Computed values

Within MACE-MPA-0 (machine-learned potential), NbHf$_2$VO$_8$ in C222 is found to have a unit cell volume of 327.6 Å³, a number of atoms in the cell of 24 and a volume per atom of 13.65 Å³. Within BEEF-vdW, zinc-blende GaP in F-43m is found to have a cell volume V (8 atoms) of 168.0 Å³. ReRhPt in Pnma was studied in r2SCAN, where its unit-cell volume equals 172.1 Å³ and its number of atoms in the cell equals 12. CsLiZnTe2 in I-4m2 was studied in r2SCAN+rVV10, where its volume of the conventional unit cell (10 atoms) equals 307.1 Å³. Within MACE-MPA-0 (machine-learned potential), MgRh$_2$NiC in P4/mmm is found to have a volume of the conventional unit cell of 62.23 Å³ and a number of formula units Z of 1. Within r2SCAN, HfPoSe in Pnma is found to have a unit cell volume (12 atoms) of 374.6 Å³. BiInNi2O6 in R3 was studied in PBEsol, where its volume of the conventional unit cell (hexagonal axes, 30 atoms) equals 322.2 Å³. Within r2SCAN+rVV10, Os$_5$Ga$_2$Si$_6$ in I4$_1$22 is found to have a unit cell volume (Z = 4) of 725.4 Å³. alpha-cristobalite GeO$_2$ in P4$_1$2$_1$2 was studied in PBE, where its unit cell volume equals 189.8 Å³ and its number of atoms in the cell equals 12. BiIrBr6 in C2 was studied in r2SCAN+rVV10, where its volume of the unit cell (Z = 2) equals 495.5 Å³. Within r2SCAN+rVV10, C2H8Br2Si2 in Pbca is found to have a cell volume (56 atoms) of 765.0 Å³. Within r2SCAN, Ba2Cu3P4 in Ibam is found to have a unit cell volume (Z = 4) of 715.0 Å³.